BiCdSb (space group C2/m, No. 12) was studied in r2SCAN+rVV10, where its net spin moment equals 0.0 μB/atom. Within r2SCAN+rVV10, Ga12SrO19 magnetoplumbite is found to have a net spin moment of 0.0 μB/atom. Within r2SCAN, Ti5Mn7 (space group P-3m1) is found to have a net spin moment of 0.6 μB/atom. InAlCr2Se6 (space group Cm, No. 8) (magnetic ordering: ferromagnetic) was studied in r2SCAN+rVV10, where its net spin moment equals 0.6 μB/atom. Y2CTe (space group R-3m, No. 166) was studied in r2SCAN+rVV10, where its net spin moment equals 0.0 μB/atom. MgGe2Bi2 (space group P3m1, No. 156) was studied in r2SCAN+rVV10, where its net spin moment equals 0.0 μB/atom. Within r2SCAN+U, FeMg2Na3O6 (space group C2/m, No. 12) is found to have a net spin moment of 0.2 μB/atom. Cs3Li2CeBr8 (space group P-3m1) was studied in r2SCAN+U, where its net spin moment equals 0.1 μB/atom. Fe2Sc7Te2 (space group Imm2, No. 44) was studied in r2SCAN, where its net spin moment equals 0.1 μB/atom. V2SrBa3O8 (space group Amm2, No. 38) was studied in v2-sregTM, where its net spin moment equals 0.1 μB/atom. AlInO3 (space group Pnma, No. 62) was studied in HSE06, where its net spin moment equals 0.0 μB/atom. NaLiPu2S4 (space group Cmcm) was studied in r2SCAN, where its net spin moment equals 0.0 μB/atom.